Formula & Symmetry & Case & Theory & Remark & Surface energy per unit area [J/m^2] \\
\hline
SrGaSiH (11$\bar{2}$0) surface & No. 156 & t$_{film}$ = 4.2 Å & r²SCAN & - & 0.86 \\
Ga5P3Se3 & Pmm2 & (100) surface & r2SCAN+rVV10 & - & 0.81 \\
SrAuP & P213 & (110) surface, 9.3 Å film & r2SCAN+D4 & - & 0.68 \\
Ga$_{2}$AlN$_{3}$ (100) surface & No. 36 & - & r²SCAN & - & 1.99 \\
BaF$_{4}$ (011) surface & No. 11 & outermost layer a half layer of F, subsurface a half layer of F and F & r²SCAN & - & 0.36 \\
ZnGePAs (010) surface & No. 9 & t$_{film}$ = 15.7 Å & r2SCAN+D3(BJ) & - & 0.96 \\
Mg$_{2}$Rh$_{3}$P$_{3}$ (116) surface & No. 71 & - & r²SCAN & - & 1.02 \\
Ti$_{5}$AuIn$_{4}$ (101) surface & No. 123 & t$_{film}$ = 11.7 Å & HSE06 & doubtful: it includes the strain energy of another functional's geometry & 1.70 \\
SrCaGa2 & Amm2 & (010) surface, 6.2 Å film & PET-MAD-S 1.6 (machine-learned potential) & - & 0.82 \\
Cu$_{2}$ZnTiSe$_{4}$ (010) surface & No. 31 & - & r²SCAN & - & 0.21 \\
Pd$_{2}$AuBi$_{4}$ (10$\bar{1}$1) surface & No. 166 & t$_{film}$ = 11.8 Å & PBEsol & - & 0.59 \\
W$_{2}$Co$_{3}$Ge (11$\bar{2}$1) surface & No. 194 & spin-unpolarized & PBEsol & - & 2.99 \\
ferric vanadate (FeVO$_{4}$) & No. 2 & (010) surface & r2SCAN+U & - & 0.73 \\
alpha-Na$_{2}$PtO$_{3}$ (13$\bar{3}$) surface & No. 15 & - & r²SCAN & - & 1.15 \\
TiPt$_{2}$ (013) surface & No. 71 & - & r²SCAN & - & 1.98 \\
Ba$_{4}$IrCuZn$_{2}$ (11$\bar{2}$0) surface & No. 187 & t$_{film}$ = 6.6 Å & PET-OMat-S (machine-learned potential) & - & 0.40 \\
CdZn$_{3}$Se$_{4}$ (100) surface & No. 215 & outermost layer a half layer of Zn, subsurface 2 Se & r²SCAN & - & 0.52 \\
TiSnO$_{4}$ (100) surface & No. 109 & outermost layer O, subsurface TiSnO$_{2}$ & r²SCAN & - & 0.94 \\
ZnSnS$_{2}$ (10$\bar{1}$1) surface & No. 186 & - & r²SCAN & - & 0.30 \\
Y$_{3}$Mg$_{2}$NbN$_{6}$ (131) surface & No. 12 & - & r²SCAN & - & 0.97 \\
Fe$_{5}$B$_{3}$ (114) surface & No. 140 & - & r²SCAN & - & 2.72 \\
Na$_{3}$Sr$_{2}$SbO$_{6}$ (113) surface & No. 70 & - & r²SCAN & - & 0.81 \\
SrCdF$_{4}$ (123) surface & No. 88 & - & r²SCAN & - & 0.51 \\
Sr$_{2}$Nb$_{5}$O$_{9}$ (201) surface & No. 123 & - & PBEsol & - & 1.43 \\